First-principles data

r²SCAN gives Sc2NiZn in P4/mmm an ε″ (interband, 3 eV) of 11 and an ε″ (interband, 5 eV) of 7.2.

r2SCAN+rVV10 shifted to the HSE06 gap predicts that K3Tl3HgBr8 in R-3m has a refractive index at 589 nm (E ⊥ c) of 1.92 and a refractive index along the c axis at 589 nm of 1.97.

r²SCAN gives Zr6Ti4Al3Sb3 in P-62m a net magnetic moment μ of 0.0 μB/atom.

r2SCAN+rVV10 predicts that RbNpSeS in R3m has a volume per atom of 30 Å^3/atom.